First-principles data

Na2MnSiO4(CO3) [P21/m] by r²SCAN+U -> energy offset ΔE to the next same-spin valence band 0.07 eV
KPbFe2I8 [P1] by r²SCAN+U+rVV10 -> energy offset ΔE to the next same-spin valence band 0.03 eV